Computed values

With r²SCAN, we obtain for monoclinic zinc orthotellurate (Zn3TeO6) (#15) a hole mass (along [10−1]) of 1.7 m_e, a hole mass (along b) of 1.8 m_e and a hole mass (at 27° from the normal to the ab plane) of 7.2 m_e.
Calculations on triclinic Li2 O6 V3 (#1) with r2SCAN+U yield a hole mass (along [1−1−1]) of 2.1 m_e and a hole mass (at 21° from the normal to the bc plane) of 12 m_e.
With r²SCAN, we obtain for tetragonal ordered CsSr0.5Ca0.5F3 (#123) a hole mass (in the ab plane) of 1.1 m_e.
Calculations on orthorhombic As1 Li2 Na1 O4 (#31) with r²SCAN yield a hole mass (along b) of 4.6 m_e, a hole mass (along a) of 5.7 m_e and a hole mass (along c) of 10 m_e.
Calculations on monoclinic Rb2 Se8 U3 (#12) with r2SCAN+rVV10 yield a hole mass (along b) of 0.45 m_e and a hole mass (along c) of 23 m_e.
Calculations on monoclinic Cr3 F1 O12 Sr5 (#4) with r2SCAN+U yield a hole mass (at 30° from the normal to the bc plane) of 17 m_e.
With r2SCAN+rVV10, we obtain for tetragonal Ba1 F2 I1 Na1 (#99) a hole mass (in the ab plane) of 1.1 m_e.
With r2SCAN+rVV10, we obtain for K2La2USe6 (C2/m) a hole mass (along b) of 33 m_e.
Calculations on monoclinic Cd2 Na3 O6 Tc1 (#12) with r²SCAN yield a hole mass (along a) of 2.5 m_e, a hole mass (along b) of 3.2 m_e and a hole mass (normal to the ab plane) of 42 m_e.
With r2SCAN+rVV10, we obtain for orthorhombic Br5 Pb1 Rb1 Tl2 (#71) a hole mass (along a) of 0.24 m_e, a hole mass (along c) of 0.60 m_e and a hole mass (along b) of 2.3 m_e.
Calculations on triclinic Ag1 Nb1 S3 (#2) with r2SCAN+rVV10 yield a hole mass (at 3° from a) of 0.16 m_e, a hole mass (at 6° from c) of 1.7 m_e and a hole mass (at 6° from the normal to the ac plane) of 12 m_e.
Calculations on monoclinic Nb1 O4 V1 (#14) with r2SCAN+U yield a hole mass (at 12° from c) of 4.7 m_e, a hole mass (along b) of 6.2 m_e and a hole mass (at 12° from the normal to the bc plane) of 13 m_e.
Calculations on rhombohedral Au1 P1 Sr2 (#160) with r2SCAN+rVV10 yield a hole mass (in the ab plane) of 4.0 m_e and a hole mass (along c) of 12 m_e.
With r2SCAN+U, we obtain for rhombohedral Am1 Mn3 O12 Ra4 (#166) a hole mass (in the ab plane) of 16 m_e.
With r2SCAN+rVV10, we obtain for Rb3Pm2AcTe6 (C2/m) a hole mass (along a) of 0.48 m_e, a hole mass (along b) of 0.48 m_e and a hole mass (normal to the ab plane) of 2.4 m_e.
With r2SCAN+U+rVV10, we obtain for rhombohedral Br8 K1 Tl1 V2 (#148) a hole mass (in the ab plane) of 15 m_e and a hole mass (along c) of 11 m_e.